r²SCAN run on SiGe4C in P3m1, +0.75% uniaxial strain along [1-100] finished: volume = 18.8 Å³ per atom
r²SCAN run on HfGe in Pnma finished: volume = 18.2 Å³ per atom